{"compound": "TiV2Cu", "space_group": "#129", "system": "(110) surface", "method": "DFT-r2SCAN", "E_vac − EF [eV]": 4.5}
{"compound": "Hf3Zr7Ga3Sb3", "space_group": "P-62m", "method": "DFT-r2SCAN", "ρ × λ (worst axis) [×10⁻¹⁶ Ω m²]": 35.5}